monoclinic Hf₂Pd₃ in No. 12 / r²SCAN / real part of the dielectric constant at a wavelength of 633 nm 2.9 / ε″(633 nm) 11
film of MoB on 3C-SiC (110) / r²SCAN with HSE06 band edges (remark: this method failed its lab check) / electron injection barrier 0.67 eV / hole injection barrier 1.56 eV
cristobalite-type BAsO4 in I-4 / r²SCAN / axial strain ε_a (%) at a volume strain of 1% 0.46 / Δc/c (%) per 1% ΔV/V 0.08
trigonal Nb₃Si₂Sn₂Ti in No. 164, P-3m1 atomic arrangement with 20% mixed pairs / optB88-vdW (remark: doubtful: it includes the strain energy of another functional's geometry) / ΔE_f -0.2 eV per atom
monoclinic ordered In₀.₅Al₀.₅F₂ in No. 12 / r²SCAN+rVV10 / mean Bader effective charge Q_B of In 0.90 e / mean Bader effective charge Q_B of Al 2.63 e / mean Bader effective charge Q_B of F -0.88 e
monoclinic MnO₃Sc in No. 14 / r²SCAN+U / hole effective mass at 2° from the a axis 2.0 m₀ / m*_h,b 20 m₀ / hole effective mass at 2 degrees from the direction perpendicular to the ab plane 43 m₀
orthorhombic B₃CsO₅ in No. 19 / HSE06 / ΔE_f -2.5 eV per atom
monoclinic C₆Ti₅V in No. 12 / r²SCAN / ΔE_f -0.9 eV per atom
monoclinic Li₂Sc₂Se₆U in No. 12 / r²SCAN / magnetic moment 0.0 μB/atom
Mn2IrO6 in Pnnm / r²SCAN+U / modulus of the Mn atomic spin moment with SO coupling 2.90 Bohr magnetons / modulus of the Ir atomic spin moment with SO coupling 0.53 Bohr magnetons / total spin mag. moment incl. SO coupling 5.07 μB per formula unit
CaAl2O4 in P21/m / the RPA on the bulk modulus (on r²SCAN's orbitals) / B_0 (RPA) 169 GPa
La5Cu4AuAl15 in I4mm, (101) surface, ending in La over Al, Cu, Al, Al, La, Al, Cu, Al, Al, La, Al and Au / r²SCAN / work function 3.6 eV
tetragonal In₂SiTe in No. 122 / r²SCAN+rVV10 / number of 5s electrons per indium atom in filled states 1.1 / centre of gravity of the occupied In 5s states with respect to the top of the valence band -5.67 eV / number of 5p electrons per indium atom in filled states 1.7 / number of 3p electrons per silicon atom in filled states 3.0 / centre of gravity of the occupied Si 3p states with respect to the top of the valence band -2.27 eV / number of 5s electrons per tellurium atom in filled states 1.7
chalcopyrite As₂SnZn, electrons / HSE06 with spin–orbit coupling / max. power factor/τ (T = 300 K) 1.6 ×10¹⁰ W/(m K² s) / max. power factor/τ (T = 600 K) 12 ×10¹⁰ W/(m K² s) / max. power factor/τ (T = 900 K) 33 ×10¹⁰ W/(m K² s)
2H-S₂Sn in No. 164, (0001)-oriented surface, terminated by S over Sn / r²SCAN+rVV10 / cleavage energy 17.0 meV/Å² / average surface stress (f_xx + f_yy)/2 (positive in tension) 0.1 N/m
triclinic Co₃F₁₂Rb₂Zn in No. 2 / r²SCAN+U / number of 4p electrons per rubidium atom in filled states 6.0 / centre of gravity of the occupied Rb 4p states with respect to the top of the valence band -9.63 eV / number of 3d electrons per zinc atom in filled states 9.9 / centre of gravity of the occupied Zn 3d states with respect to the top of the valence band -4.13 eV / number of 3d electrons per cobalt atom in filled states 6.8 / centre of gravity of the occupied Co 3d states with respect to the top of the valence band -4.77 eV